* Tl2Cu2GeTe4 (Fmm2): r2SCAN+rVV10 perceptual lightness L* 70, CIE 1976 a* coordinate 2, CIELAB yellow-blue coordinate b* -1, CIELAB chroma C* 2
* YRu<sub>2</sub>Ge<sub>2</sub>B (P4/mmm, #123): r2SCAN perceptual lightness L* 70, CIE 1976 a* coordinate 4, CIELAB yellow-blue coordinate b* 2, CIELAB chroma C* 4
* Mg3AgAu (Pm-3m): r2SCAN perceptual lightness L* 95, CIE 1976 a* coordinate -3, CIELAB yellow-blue coordinate b* 6, CIELAB chroma C* 6
* Ti<sub>2</sub>Ir<sub>3</sub>Pt<sub>3</sub> (Pmmm, #47): r2SCAN perceptual lightness L* 84, CIE 1976 a* coordinate 0.00, CIELAB yellow-blue coordinate b* -1, CIELAB chroma C* 1
* orthorhombic VIr: r2SCAN perceptual lightness L* 82, CIE 1976 a* coordinate 1, CIELAB yellow-blue coordinate b* -1, CIELAB chroma C* 1
* Y5Rh4Zn (P4/mmm): r2SCAN perceptual lightness L* 74, CIE 1976 a* coordinate 8, CIELAB yellow-blue coordinate b* 13, CIELAB chroma C* 15
* Ag<sub>4</sub>Zn<sub>7</sub>Ga (P-3m1, #164): r2SCAN perceptual lightness L* 93, CIE 1976 a* coordinate 0.00, CIELAB yellow-blue coordinate b* 1, CIELAB chroma C* 1
* Y<sub>2</sub>MgRh<sub>4</sub>As<sub>3</sub> (P-4m2, #115): r2SCAN perceptual lightness L* 73, CIE 1976 a* coordinate -2, CIELAB yellow-blue coordinate b* 0.00, CIELAB chroma C* 2
* TiPd<sub>2</sub>Pt<sub>9</sub> (P4/mmm, #123): r2SCAN perceptual lightness L* 87, CIE 1976 a* coordinate 0.00, CIELAB yellow-blue coordinate b* 5, CIELAB chroma C* 5
* IrPd<sub>5</sub>Zn<sub>6</sub> (Cmmm, #65): r2SCAN perceptual lightness L* 78, CIE 1976 a* coordinate 0.00, CIELAB yellow-blue coordinate b* 3, CIELAB chroma C* 3
* BaLaPd8B2 (P6/mmm): r2SCAN perceptual lightness L* 78, CIE 1976 a* coordinate -2, CIELAB yellow-blue coordinate b* 3, CIELAB chroma C* 3
* VWMn<sub>4</sub> (F-43m, #216): r2SCAN perceptual lightness L* 82, CIE 1976 a* coordinate -1, CIELAB yellow-blue coordinate b* 1, CIELAB chroma C* 1